First-principles data

| Crystal | Space group | Theory | Result |
|---|---|---|---|
| tetragonal intermetallic Ti4Ru | I4/m, tetragonal | vdW-DF-cx | unit-cell volume 157.1 Å³; number of atoms in the cell 10 |
| V5Se4 | I4/m | MACE-MPA-0 (machine-learned potential) | conventional cell volume 287.7 Å³; number of atoms in the cell 18 |
| triclinic RuAs4 (ruthenium arsenide) | P-1, triclinic | r²SCAN+rVV10 | cell volume (15 atoms) 282.9 Å³ |
| ZrTiO4 | I41/a | r²SCAN | volume of the unit cell (24 atoms) 258.0 Å³ |
| trigonal intermetallic MgNi3Ag2 | P-3m1, trigonal | PET-OMat-S (machine-learned potential) | cell volume (6 atoms) 83.89 Å³; volume per atom 13.98 Å³ |
| zinc-blende strontium oxide | - | AFQMC | unit cell volume (Z = 4) 173.9 Å³ |
| tetragonal barium orthogermanate | I4/mmm, tetragonal | rigid-ion Morse (force field) | conventional cell volume 204.9 Å³; number of formula units Z 2 |
| tetragonal CdMg3SeTe3 | P4/mmm, tetragonal | PW91 | unit cell volume 210.4 Å³; number of formula units Z 1; volume per atom 26.30 Å³ |
| trigonal In3AlGa2N6 (indium aluminum gallium nitride) | P31m, trigonal | PET-OMat-S+D3(BJ) (machine-learned potential) | unit cell volume 160.7 Å³; number of formula units Z 1; volume per atom 13.39 Å³ |
| trigonal Li2BaCaSb2 (lithium barium calcium antimonide) | P-3m1, trigonal | PBE0 | unit cell volume 166.9 Å³; number of atoms in the cell 6 |
| tetragonal intermetallic TiRuIr2 | P4/mmm, tetragonal | SCAN | cell volume V 55.20 Å³; number of atoms in the cell 4; volume per atom 13.80 Å³ |
| Ag4Hf3S8 | P4332 | r²SCAN | unit cell volume (Z = 4) 1279 Å³; volume per atom 21.32 Å³ |